Calculated properties

When BaPtIn2 (Cmcm) is calculated with PBE, the net magnetic moment is 0.00 μB/formula unit.
When CaOsO4 (Cmcm) is calculated with r²SCAN, the net moment per formula unit is 0.00 μB.